Simulation summary

Si2Al (P4/mmm) | SOGGA | unit cell volume: 45.39 Å³ | number of formula units Z: 1